Simulation summary

| Crystal | Space group | Theory | Remark | Result |
|---|---|---|---|---|
| strontium uranium germanide (Sr7UGe8) | No. 35 | DFT-PBE | - | unit cell volume 909.1 Å³; number of atoms in the cell 32; volume per atom 28.41 Å³ |
| Pd2GeSi | No. 99 | PET-MAD-S 1.6 (machine-learned potential) | - | unit cell volume 60.52 Å³; number of formula units Z 1; volume per atom 15.13 Å³ |
| zinc zirconium tantalum oxide (ZnZrTa2O8) | No. 2 | DFT-r2SCAN | - | cell volume 255.1 Å³; number of atoms in the cell 24 |
| Y-Pd-Sn compound YPd15Sn4 | No. 123 | DFT-r2SCAN | - | cell volume (Z = 1) 325.0 Å³ |
| KNaTiWN4 | I-4 | DFT-r2SCAN | - | unit-cell volume (Z = 2) 257.2 Å³; volume per atom 16.08 Å³ |
| Cu-Co-Pt-Pd compound CuCoPtPd | No. 47 | DFT-PBEsol | - | unit cell volume (4 atoms) 52.14 Å³ |
| Re-Ir compound ReIr5 | No. 65 | DFT (LDA) | - | unit cell volume (Z = 2) 166.8 Å³ |
| KPt2As2 | I4/mmm | DFT-r2SCAN | - | unit cell volume 230.9 Å³; number of formula units Z 2; volume per atom 23.09 Å³ |
| Mg-Ag-Zn compound Mg8Ag6Zn | No. 148 | DFT-r2SCAN | - | cell volume (hexagonal axes) 915.3 Å³; number of formula units Z 3; volume per atom 20.34 Å³ |
| FeRuTe4 | P2/m | DFT-r2SCAN | - | volume of the unit cell (Z = 1) 133.2 Å³; volume per atom 22.20 Å³ |
| Y-Hf-Zr-Rh compound Y2Hf3ZrRh6 | No. 107 | DFT-PBEsol | - | unit cell volume 431.3 Å³; number of formula units Z 2 |
| CoNiTiSnO6 | No. 146 | rigid-ion Morse (force field) | - | unit-cell volume (hexagonal axes) 327.6 Å³; number of formula units Z 3 |
| ordered Hf0.25Zr0.5Ti0.25O2 | No. 111 | optPBE-vdW | - | volume of the conventional unit cell 133.2 Å³; number of atoms in the cell 12 |
| Ta-V-Mo-Ir compound TaVMoIr | No. 216 | DFT-PBEsol | - | unit cell volume (16 atoms) 238.3 Å³ |
| Pb2GeBeTe4 | Cmmm | DFT-PBEsol | - | unit cell volume (Z = 2) 465.3 Å³; volume per atom 29.08 Å³ |
| CdZnO2 | P-4m2 | PBEsol+SOC | - | unit cell volume 55.02 Å³; number of formula units Z 1 |
| cesium indium telluride (CsInTe2) | No. 119 | SG4 | - | conventional cell volume (Z = 2) 311.2 Å³; volume per atom 38.90 Å³ |
| Au-Rh-In compound Au2RhIn | No. 123 | DFT-r2SCAN | - | unit cell volume (4 atoms) 68.04 Å³ |
| Ge2Se | No. 63 | r2SCAN+D4 | - | unit cell volume (12 atoms) 298.0 Å³ |
| Cs2SnP2Se6 | No. 14 | vdW-DF3-opt2 | - | volume of the unit cell 1421 Å³; number of atoms in the cell 44 |
| K2HBr | No. 123 | DFT-PBE | - | cell volume V 132.0 Å³; number of formula units Z 1; volume per atom 32.99 Å³ |
| Lu-Co-Ni compound Lu3CoNi2 | No. 123 | DFT-r2SCAN | - | unit cell volume 105.7 Å³; number of atoms in the cell 6; volume per atom 17.62 Å³ |
| cobalt nickel aluminum silicide (CoNiAlSi2) | No. 13 | DFT-PBEsol | - | volume of the conventional unit cell 245.4 Å³; number of formula units Z 4; volume per atom 12.27 Å³ |
| Mn3Si | Fm-3m | BEEF-vdW | - | unit-cell volume 181.4 Å³; number of formula units Z 4; volume per atom 11.34 Å³ |
| iron rhodium arsenide (FeRhAs2) | No. 31 | DFT-r2SCAN | - | conventional cell volume 115.0 Å³; number of formula units Z 2 |
| ruthenium platinum nickel silicide (RuPt2Ni3Si6) | No. 99 | SevenNet-l3i5 (machine-learned potential) | doubtful: it relaxed to a cell whose proportions differ from the given one's by over 8% | volume of the conventional unit cell (Z = 1) 158.3 Å³ |
| La-Mg-Al compound La2Mg2Al15 | No. 166 | DFT-r2SCAN | - | cell volume (hexagonal axes) 1077 Å³; number of atoms in the cell 57 |
| zirconium indium carbide (Zr2InC) | No. 160 | DFT-r2SCAN | - | unit cell volume (hexagonal axes) 220.9 Å³; number of atoms in the cell 12 |
| gallium aluminum nitride (GaAl2N3) | No. 8 | PET-MAD-S 1.6 (machine-learned potential) | - | volume of the unit cell (Z = 4) 257.7 Å³; volume per atom 10.74 Å³ |
| Ag2CdGeSeTe3 | No. 8 | vdW-DF-C09 | - | volume of the conventional unit cell 489.3 Å³; number of atoms in the cell 16 |
| Zn-Al compound Zn3Al | No. 123 | DFT-r2SCAN | - | cell volume V 59.36 Å³; number of formula units Z 1; volume per atom 14.84 Å³ |
| Ta-Ag-Au compound Ta10AgAu | No. 12 | DFT-PBEsol | - | cell volume (Z = 2) 418.8 Å³ |